rev-vdW-DF2 predicts that HfSnPt2S8 in P2/m has an average distance from the Sn site to its 6 nearest neighbors of 2.581 angstrom.